First-principles data

r2SCAN gives Pd8AuP2 (C2/m) a CIELAB lightness L* of 79, an a* of 0.00, a CIELAB b* (+ yellow, − blue) of 3 and a C* (CIELAB color) of 3.

r2SCAN gives SrScIn4O8 (R3m) a CIELAB lightness L* of 31, an a* of -4, a CIELAB b* (+ yellow, − blue) of -14 and a C* (CIELAB color) of 14.

r2SCAN+rVV10 predicts that BaFeC (P4/nmm) has a CIELAB lightness L* of 73, an a* of -1, a CIELAB b* (+ yellow, − blue) of 15 and a C* (CIELAB color) of 15.

r2SCAN gives Ba2AgAl (P21/m) a CIELAB lightness L* of 76, an a* of 0.00, a CIELAB b* (+ yellow, − blue) of 8 and a C* (CIELAB color) of 8.

r2SCAN gives Mg2TiIn4 (I4/mmm) a CIELAB lightness L* of 84, an a* of -1, a CIELAB b* (+ yellow, − blue) of -2 and a C* (CIELAB color) of 2.

r2SCAN gives RhPt3Al4 (R3) a CIELAB lightness L* of 75, an a* of 1, a CIELAB b* (+ yellow, − blue) of 8 and a C* (CIELAB color) of 8.

r2SCAN gives D019 TiCo3 a CIELAB lightness L* of 83, an a* of -2, a CIELAB b* (+ yellow, − blue) of -3 and a C* (CIELAB color) of 3.

r2SCAN+U predicts that UNb2O7 (Cmcm) has a CIELAB lightness L* of 49, an a* of 2, a CIELAB b* (+ yellow, − blue) of -1 and a C* (CIELAB color) of 2.

r2SCAN predicts that barium bismuthate (R-3) has a CIELAB lightness L* of 44, an a* of -6, a CIELAB b* (+ yellow, − blue) of 0.00 and a C* (CIELAB color) of 6.

r2SCAN predicts that palladium diselenide (C2/m) has a CIELAB lightness L* of 79, an a* of -3, a CIELAB b* (+ yellow, − blue) of 5 and a C* (CIELAB color) of 5.

r2SCAN predicts that SrRhZnSn2 (P4/nmm) has a CIELAB lightness L* of 81, an a* of -3, a CIELAB b* (+ yellow, − blue) of 12 and a C* (CIELAB color) of 13.

r2SCAN gives Zr4RhGa (I422) a CIELAB lightness L* of 79, an a* of 4, a CIELAB b* (+ yellow, − blue) of 1 and a C* (CIELAB color) of 4.

r2SCAN predicts that Ti4VCo5 (P4/mmm) has a CIELAB lightness L* of 76, an a* of 1, a CIELAB b* (+ yellow, − blue) of -5 and a C* (CIELAB color) of 5.

r2SCAN predicts that Ca2Au3Ga4Sb (P-4m2) has a CIELAB lightness L* of 80, an a* of 4, a CIELAB b* (+ yellow, − blue) of 0.00 and a C* (CIELAB color) of 4.

r2SCAN gives Sr2PtAl3 (P63/mmc) a CIELAB lightness L* of 76, an a* of -1, a CIELAB b* (+ yellow, − blue) of -2 and a C* (CIELAB color) of 2.

r2SCAN predicts that La8Ag2Ga (C2/m) has a CIELAB lightness L* of 85, an a* of -1, a CIELAB b* (+ yellow, − blue) of 3 and a C* (CIELAB color) of 3.

r2SCAN predicts that Y3NiAl5 (P-62m) has a CIELAB lightness L* of 78, an a* of 0.00, a CIELAB b* (+ yellow, − blue) of 4 and a C* (CIELAB color) of 4.

r2SCAN gives Rh5IrAl6 (Cmmm) a CIELAB lightness L* of 72, an a* of 2, a CIELAB b* (+ yellow, − blue) of 3 and a C* (CIELAB color) of 3.

r2SCAN predicts that Fe3Co4Pt (P4/mmm) has a CIELAB lightness L* of 80, an a* of 1, a CIELAB b* (+ yellow, − blue) of 3 and a C* (CIELAB color) of 3.

r2SCAN gives FePt3 (P63/mmc) a CIELAB lightness L* of 86, an a* of -1, a CIELAB b* (+ yellow, − blue) of 3 and a C* (CIELAB color) of 3.

r2SCAN gives Sr2Ni4ZnGe3 (P-4m2) a CIELAB lightness L* of 81, an a* of -3, a CIELAB b* (+ yellow, − blue) of 11 and a C* (CIELAB color) of 12.

r2SCAN predicts that Li2CuAs (P63/mmc) has a CIELAB lightness L* of 64, an a* of 1, a CIELAB b* (+ yellow, − blue) of -6 and a C* (CIELAB color) of 6.

r2SCAN gives Y5PtGa2 (I4/mcm) a CIELAB lightness L* of 78, an a* of 0.00, a CIELAB b* (+ yellow, − blue) of 13 and a C* (CIELAB color) of 13.

r2SCAN predicts that ZrNbCo (Fmmm) has a CIELAB lightness L* of 82, an a* of 3, a CIELAB b* (+ yellow, − blue) of 2 and a C* (CIELAB color) of 3.